Computed values

r2SCAN with spin–orbit coupling gives HfGeSe (space group P4/nmm) (remark: The undoped crystal's own electrons and holes change the coefficient by 10 μV/K or more up to 10²⁰ per cm³ at 300 K, up to 10²¹ at 600 K and up to 10²¹ at 900 K, and the second set's often at heavier doping and lower temperature too. Those values hang on the overlap, and on giving electrons and holes the same relaxation time. r2SCAN can close a real gap. HSE06 gives these bands no gap) an intrinsic Seebeck coefficient at 600 K of 20 μV K⁻¹ and an intrinsic Seebeck coefficient at 900 K of 24 μV K⁻¹.
HSE06 with spin–orbit coupling gives LaCuSn (space group P6_3/mmc) an intrinsic Seebeck coefficient at 300 K of -11 μV K⁻¹, an intrinsic Seebeck coefficient at 600 K of -19 μV K⁻¹ and an intrinsic Seebeck coefficient at 900 K of -23 μV K⁻¹.